Computed values

Calculations on CaP2S6 (space group C2/c) (300 K) with r2SCAN meta-GGA yield a phonon thermal conductivity in the a direction inside one 100 nm grain of 0.76 W m⁻¹ K⁻¹, a single-grain lattice thermal conductivity κ_l (b axis, 100 nm grain) of 0.71 W m⁻¹ K⁻¹ and an intragranular κ_lat along the c axis (grain size 100 nm) of 1.5 W m⁻¹ K⁻¹.

Calculations on AlSiSe (space group R-3m) (300 K) with r²SCAN+rVV10 yield a phonon thermal conductivity in the a direction inside one 100 nm grain of 17 W m⁻¹ K⁻¹, a single-grain lattice thermal conductivity κ_l (b axis, 100 nm grain) of 17 W m⁻¹ K⁻¹ and an intragranular κ_lat along the c axis (grain size 100 nm) of 0.94 W m⁻¹ K⁻¹.

With r2SCAN meta-GGA, we obtain for AgAsSeO6 (space group P312) (300 K) a phonon thermal conductivity in the a direction inside one 100 nm grain of 7.2 W m⁻¹ K⁻¹, a single-grain lattice thermal conductivity κ_l (b axis, 100 nm grain) of 7.2 W m⁻¹ K⁻¹ and an intragranular κ_lat along the c axis (grain size 100 nm) of 1.0 W m⁻¹ K⁻¹.

Calculations on Ca4Al2Si2O11 (space group C2) (600 K) with r2SCAN meta-GGA yield a phonon thermal conductivity in the a direction inside one 100 nm grain of 2.5 W m⁻¹ K⁻¹, a single-grain lattice thermal conductivity κ_l (b axis, 100 nm grain) of 2.2 W m⁻¹ K⁻¹ and an intragranular κ_lat along the c axis (grain size 100 nm) of 2.3 W m⁻¹ K⁻¹.

Calculations on Mg2GeSe4 (space group Pnma) (600 K) with r2SCAN meta-GGA yield a phonon thermal conductivity in the a direction inside one 100 nm grain of 0.88 W m⁻¹ K⁻¹, a single-grain lattice thermal conductivity κ_l (b axis, 100 nm grain) of 1.2 W m⁻¹ K⁻¹ and an intragranular κ_lat along the c axis (grain size 100 nm) of 1.5 W m⁻¹ K⁻¹.

Calculations on Gd2TeS2 (space group P-3m1) (600 K) with r²SCAN+rVV10 yield a phonon thermal conductivity in the a direction inside one 100 nm grain of 1.4 W m⁻¹ K⁻¹, a single-grain lattice thermal conductivity κ_l (b axis, 100 nm grain) of 1.4 W m⁻¹ K⁻¹ and an intragranular κ_lat along the c axis (grain size 100 nm) of 1.5 W m⁻¹ K⁻¹.

With r2SCAN meta-GGA, we obtain for La2MgPtO6 (space group R-3) (300 K) a phonon thermal conductivity in the a direction inside one 100 nm grain of 1.6 W m⁻¹ K⁻¹, a single-grain lattice thermal conductivity κ_l (b axis, 100 nm grain) of 1.6 W m⁻¹ K⁻¹ and an intragranular κ_lat along the c axis (grain size 100 nm) of 1.8 W m⁻¹ K⁻¹.

Calculations on Ba2MgSb2 (space group Ibam) (300 K) with r²SCAN+rVV10 yield a phonon thermal conductivity in the a direction inside one 100 nm grain of 0.90 W m⁻¹ K⁻¹, a single-grain lattice thermal conductivity κ_l (b axis, 100 nm grain) of 0.86 W m⁻¹ K⁻¹ and an intragranular κ_lat along the c axis (grain size 100 nm) of 1.6 W m⁻¹ K⁻¹.

Calculations on LiHoO2 (space group P21/c) (600 K) with r2SCAN meta-GGA yield a phonon thermal conductivity in the a direction inside one 100 nm grain of 2.7 W m⁻¹ K⁻¹, a single-grain lattice thermal conductivity κ_l (b axis, 100 nm grain) of 2.7 W m⁻¹ K⁻¹ and an intragranular κ_lat along the c axis (grain size 100 nm) of 2.4 W m⁻¹ K⁻¹.

With r²SCAN+U, we obtain for Mg6ZnVO8 (space group P4/mmm) (600 K) a phonon thermal conductivity in the a direction inside one 100 nm grain of 7.0 W m⁻¹ K⁻¹, a single-grain lattice thermal conductivity κ_l (b axis, 100 nm grain) of 7.0 W m⁻¹ K⁻¹ and an intragranular κ_lat along the c axis (grain size 100 nm) of 4.8 W m⁻¹ K⁻¹.

With r2SCAN meta-GGA, we obtain for CaLa2F8 (space group C2/m) (at 300 K) a phonon thermal conductivity in the a direction inside one 100 nm grain of 1.5 W m⁻¹ K⁻¹, a single-grain lattice thermal conductivity κ_l (b axis, 100 nm grain) of 2.1 W m⁻¹ K⁻¹ and an intragranular κ_lat along the c axis (grain size 100 nm) of 1.7 W m⁻¹ K⁻¹.

Calculations on SrAlGeH (space group P3m1) (at 600 K) with r2SCAN meta-GGA yield a phonon thermal conductivity in the a direction inside one 100 nm grain of 3.6 W m⁻¹ K⁻¹, a single-grain lattice thermal conductivity κ_l (b axis, 100 nm grain) of 3.6 W m⁻¹ K⁻¹ and an intragranular κ_lat along the c axis (grain size 100 nm) of 2.4 W m⁻¹ K⁻¹.

Calculations on 4H-AlN (600 K) with r2SCAN meta-GGA yield a phonon thermal conductivity in the a direction inside one 100 nm grain of 58 W m⁻¹ K⁻¹, a single-grain lattice thermal conductivity κ_l (b axis, 100 nm grain) of 58 W m⁻¹ K⁻¹ and an intragranular κ_lat along the c axis (grain size 100 nm) of 44 W m⁻¹ K⁻¹.

Calculations on SrMg2F6 (space group P-31m) (300 K) with r2SCAN meta-GGA yield a phonon thermal conductivity in the a direction inside one 100 nm grain of 4.5 W m⁻¹ K⁻¹, a single-grain lattice thermal conductivity κ_l (b axis, 100 nm grain) of 4.5 W m⁻¹ K⁻¹ and an intragranular κ_lat along the c axis (grain size 100 nm) of 3.3 W m⁻¹ K⁻¹.

Calculations on AgAsO4 (space group C2/c) (600 K) with r2SCAN meta-GGA yield a phonon thermal conductivity in the a direction inside one 100 nm grain of 4.7 W m⁻¹ K⁻¹, a single-grain lattice thermal conductivity κ_l (b axis, 100 nm grain) of 1.6 W m⁻¹ K⁻¹ and an intragranular κ_lat along the c axis (grain size 100 nm) of 3.9 W m⁻¹ K⁻¹.

Calculations on Eu4OBr6 (space group P63mc) (300 K) with r²SCAN+rVV10 yield a phonon thermal conductivity in the a direction inside one 100 nm grain of 0.56 W m⁻¹ K⁻¹, a single-grain lattice thermal conductivity κ_l (b axis, 100 nm grain) of 0.56 W m⁻¹ K⁻¹ and an intragranular κ_lat along the c axis (grain size 100 nm) of 0.53 W m⁻¹ K⁻¹.